Computed values

We ran rev-vdW-DF2 on SnWSeTe₃ (space group P3m1) and found that its unit cell volume is 163.5 Å³, its number of atoms in the cell is 6 and its volume per atom is 27.25 Å³.
When Ta₃W₅ (space group Im-3m) is calculated with DFT (r2SCAN), the unit cell volume is 264.5 Å³ and the number of formula units Z is 2.